Simulation summary

Q: What does DFT-HSE06 give for PdSnF6 (palladium tin fluoride) (space group R-3, No. 148)?
A: The high-frequency dielectric constant is 2.42, the n is 1.56, the n_max − n_min is 0.033, the reflectivity below the band gap is 0.047 and the optical polarizability is 8.67 Å³ per formula unit.